First-principles data

When LiMnCrF6 (No. 163) is calculated with r2SCAN + SOC, the spin-only saturation magnetization μ₀M_s is 0.90 T. In experiments on LiMnCrF6 (phase not stated), the saturation moment per atom is 0.456 μB (4.2 K).
We ran r2SCAN+rVV10 on TlPbPS4 (P21/m) and found that its energy above the ground-state hull is 0.0 meV atom⁻¹, its cohesive energy Ec is 3.60 eV per atom, its mass density is 5.43 g/cm3 and its formation energy with SOC is -0.493 eV per atom. In the lab, TlPbPS4 (orthorhombic, Pnma) shows a density of 5.405 g/cm³ (X-ray density).
When Bi2(SO4)(TeO3)2 (No. 15) is calculated with HSE06, the electronic part of the relative permittivity (εel) is 4.00, the optical index n is 2.00, the Δn is 0.156, the below-gap reflectance is 0.111 and the electronic polarizability is 26.8 Å³ per formula unit.
We ran r2SCAN+rVV10 shifted to the HSE06 gap on C14H4N2O8Pb2 (No. 15) and found that its refractive index for 589 nm light polarised at an angle of 20° to the a-axis is 1.79, its b-axis refractive index at 589 nm is 2.00 and its n (λ = 589 nm, E at 35° to c) is 2.15.
We ran r2SCAN+rVV10 on AgMg(110) on NbN(110) (rock salt structure) and found that its interfacial separation is 2.26 angstrom.
We ran r²SCAN on PaPuS3 (No. 62) and found that its worst-axis ρ0λ is 141 ×10⁻¹⁶ Ω m² and its degree of spin polarization of the current is -15 %.
When Cu2Au6Ge (No. 12) is calculated with r²SCAN, the germanium 4p occupation number per atom is 3.0 and the Ge 4p-band center vs. EF (occupied states) is -4.45 eV.
When BaPbTeSe (No. 123) is calculated with r2SCAN+rVV10, the electron effective mass in the ab plane is 0.75 m0 and the effective electron mass in the c direction is 0.087 m0.